Simulation summary

We ran r2SCAN+rVV10 on Ba₆As₂NTe (space group P2₁/c, #14) and found that its net spin moment (with spin-orbit coupling) is 0.97 μB per formula unit.